DFT results

- Sc₂Sr₂O₅ (Pbam): r2SCAN unit cell volume 258.3 Å³, number of formula units Z 2, volume per atom 14.35 Å³